r2SCAN run on ordered In₀.₈Ga₀.₂Sb₀.₄As₀.₆ [Cm, monoclinic] finished: mean Sb-site bond distance (CN = 4) = 2.757 Å